DFT results

We ran PBEsol on LuAuF6 [#148] (remark: doubtful) and found that its lattice parameter a is 5.816 angstrom and its length of lattice vector c is 14.60 angstrom.